## InNbO4 in C2/m, In_i defect, in the growth limit that most favours this defect
r2SCAN with HSE06 band edges results
remark: further charges may be stable
ΔHf (EF = E_VBM + Eg/2): -0.26 eV

## orthorhombic AgInS2, Ni_In defect, in the growth limit that most favours this defect
r2SCAN with HSE06 band edges results
remark: further charges may be stable
ΔHf (EF = E_VBM + Eg/2): 0.86 eV

## LiTbSe2 in R-3m, V_Se defect, in the growth limit that most favours this defect
r2SCAN with HSE06 band edges results
ΔHf (EF = E_VBM + Eg/2): 0.24 eV

## Al4B6O15 in R3, F on O's site, site 9b at 0.17 0.8 0.9, in the growth that favours it most
r2SCAN with HSE06 band edges results
ΔHf (EF = E_VBM + Eg/2): 1.68 eV

## SrSnO3 in Imma, V_Sr defect, in the growth limit that most favours this defect
r2SCAN with HSE06 band edges results
remark: The perfect crystal gains by a distortion that a defect or a carrier set off in another calculation, so it is probably unstable at 0 K, and these numbers are for the undistorted form
ΔHf (EF = E_VBM + Eg/2): 2.84 eV

## NaPr(SeO4)2 in P-1, interstitial O, in equilibrium with the phases into which the crystal would decompose
r2SCAN with HSE06 band edges results
ΔHf (EF = E_VBM + Eg/2): 2.51 eV

## α-KHF2, Ca_K defect, in the growth limit that most favours this defect
r2SCAN with HSE06 band edges results
remark: further charges may be stable
ΔHf (EF = E_VBM + Eg/2): 0.48 eV

## MgZnSe2 in Pmn21, Mg vacancy, in the growth that favours it most
r2SCAN+rVV10 with HSE06 band edges results
ΔHf (EF = E_VBM + Eg/2): 1.49 eV

## MgSeO4 in Cmcm, Mg_i defect, Δμ from equilibrium with the host's decomposition products
r2SCAN with HSE06 band edges results
remark: further charges may be stable
ΔHf (EF = E_VBM + Eg/2): 2.21 eV

## Fe2TiSi in Fm-3m, C on Si's site, in the growth that favours it most
r2SCAN with HSE06 band edges results
ΔHf (EF = E_VBM + Eg/2): 4.93 eV

## Ag2In2TeSe3 in C2, Te_Se defect, 4c position, (x, y, z) = (0.25, 0.27, 0.74), growth chemical potentials minimizing the defect's E_form
r2SCAN+rVV10 with HSE06 band edges results
ΔHf (EF = E_VBM + Eg/2): 0.03 eV

## C21H14BrClN2 in P-1, Se on Cl's site, in equilibrium with the phases into which the crystal would decompose
r2SCAN+rVV10 with HSE06 band edges results
ΔHf (EF = E_VBM + Eg/2): 0.09 eV

## Lu2O2(O2) in C2/m, F on O's site, site 4i at 0.15 0 0.85, in equilibrium with the phases into which the crystal would decompose
r2SCAN with HSE06 band edges results
ΔHf (EF = E_VBM + Eg/2): 0.24 eV

## AgMg2InTe4 in I-42m, Fe_Mg defect, in the growth limit that most favours this defect
r2SCAN+rVV10 with HSE06 band edges results
ΔHf (EF = E_VBM + Eg/2): 0.42 eV

## Li8TaNb7O24 in R3, N on O's site, site 9b at 0.15 0.67 0.72, in the growth that favours it most
r2SCAN with HSE06 band edges results
ΔHf (EF = E_VBM + Eg/2): 2.32 eV

## stannite Cu2CdSiTe4 in I-42m, In_Cd defect, in the growth limit that most favours this defect
r2SCAN+rVV10 with HSE06 band edges results
ΔHf (EF = E_VBM + Eg/2): 0.67 eV

## Hg3Se2Cl2 in I213, Cl_Se defect, in the growth limit that most favours this defect
r2SCAN+rVV10 with HSE06 band edges results
ΔHf (EF = E_VBM + Eg/2): 0.38 eV

## Ag2SnTe2S in Cmc21, H_i defect, in the growth limit that most favours this defect
r2SCAN+rVV10 with HSE06 band edges results
remark: further charges may be stable
ΔHf (EF = E_VBM + Eg/2): 1.36 eV

## Ca5Bi3F in I4/mcm, F vacancy, in the growth that favours it most
r2SCAN+rVV10 with HSE06 band edges results
remark: further charges may be stable
ΔHf (EF = E_VBM + Eg/2): 0.53 eV

## AgCuAl2O4 in P-6m2, N on O's site, site 2g at 0 0 0.18, in the growth that favours it most
r2SCAN with HSE06 band edges results
remark: further charges may be stable
ΔHf (EF = E_VBM + Eg/2): 3.97 eV

## CdGaSbSe in R3m, V_Sb defect, in the growth limit that most favours this defect
r2SCAN+rVV10 with HSE06 band edges results
remark: further charges may be stable
ΔHf (EF = E_VBM + Eg/2): 2.58 eV

## ZnAl2Te4 in I-4, Te on Zn's site, in the growth that favours it most
r2SCAN+rVV10 with HSE06 band edges results
ΔHf (EF = E_VBM + Eg/2): 1.40 eV

## LiGeBO4 in I-4, N_O defect, in the growth limit that most favours this defect
r2SCAN with HSE06 band edges results
ΔHf (EF = E_VBM + Eg/2): 2.92 eV

## ZnInGaO4 in R3m, V_Zn defect, in the growth limit that most favours this defect
r2SCAN with HSE06 band edges results
remark: further charges may be stable
ΔHf (EF = E_VBM + Eg/2): 4.32 eV